First-principles data

Q: What does DFT (r2SCAN) give for CaCoGe2Ni (I-4m2, #119) (remark: metallic, and in good metals electrons carry most of the heat)?
A: The K/G is 1.64, the longitudinal wave velocity is 5.28 km s⁻¹, the shear-wave speed c_s is 3.06 km s⁻¹, the average acoustic velocity is 3.39 km s⁻¹, the Debye temperature (Θ_D) is 398 K and the minimum lattice contribution to the thermal conductivity is 0.98 W m-1 K-1.

Q: What does DFT (r2SCAN) give for Ca3P2Zn4 (P-62m, #189) (remark: metallic, and in good metals electrons carry most of the heat)?
A: The K/G is 1.78, the longitudinal wave velocity is 4.96 km s⁻¹, the shear-wave speed c_s is 2.81 km s⁻¹, the average acoustic velocity is 3.12 km s⁻¹, the Debye temperature (Θ_D) is 347 K and the minimum lattice contribution to the thermal conductivity is 0.82 W m-1 K-1.